Simulation summary

At the HSE06 level, Al<sub>5</sub>N<sub>2</sub>P<sub>3</sub> (space group Imm2) shows a min. optical phonon freq. at Γ (imag. as negative) of 127.3 cm^-1.